First-principles data

With PBEsol, we obtain for Ca2Ga4GeLaSi3Y in Cm a unit cell volume (24 atoms) of 505.1 Å³.
With PET-OMat-S (machine-learned potential), we obtain for Ag6Au3Ni2Rh in Cmmm a unit cell volume (Z = 2) of 391.7 Å³ and a volume per atom of 16.32 Å³.
Calculations on Hf3Ni3Ge2Si in P-62m with PBEsol yield a unit cell volume (9 atoms) of 131.9 Å³.
With PBE+U, we obtain for BiCoO3 in Pnma a unit cell volume (Z = 4) of 241.4 Å³.
With GFN1-xTB (tight binding), we obtain for B2NAs in P-6m2 (remark: doubtful: it relaxed to a cell whose proportions differ from the given one's by over 8%) a unit cell volume (4 atoms) of 54.99 Å³.
Calculations on GeIr8 in I4/mmm with PBEsol yield a unit cell volume of 255.1 Å³ and a number of atoms in the cell of 18.
Calculations on PmAu5Zn in P4/nmm with r2SCAN yield a unit cell volume of 266.7 Å³ and a number of formula units Z of 2.
Calculations on Ga3AlN4 in P3m1 with MACE-MPA-0 (machine-learned potential) yield a unit cell volume (8 atoms) of 91.54 Å³.
Calculations on helvine (Be3Mn4O12SSi3) with PBE+U yield a unit cell volume (46 atoms) of 589.7 Å³.
Calculations on monoclinic Li2O3Zr in C2/c with HSE06 yield a unit cell volume (24 atoms) of 242.4 Å³.
With r2SCAN, we obtain for GaMn2 in P4/nmm a unit cell volume of 92.22 Å³ and a number of atoms in the cell of 6.
Calculations on Ba7CaZr8O24 in Pm-3m with PBE yield a unit cell volume of 602.9 Å³ and a number of atoms in the cell of 40.
Calculations on GeO12S3Zn in R3c with r2SCAN yield a unit cell volume (hexagonal axes) of 1275 Å³ and a number of formula units Z of 6.
Calculations on AgIn4 in I4/mmm with PBE yield a unit cell volume of 250.3 Å³, a number of atoms in the cell of 10 and a volume per atom of 25.03 Å³.
With PBEsol+D3(BJ), we obtain for In3PAs2 in Imm2 a unit cell volume (12 atoms) of 323.2 Å³.
Calculations on LiCu2TaSe4 in I-42m with vdW-DF-cx yield a unit cell volume of 348.5 Å³, a number of atoms in the cell of 16 and a volume per atom of 21.78 Å³.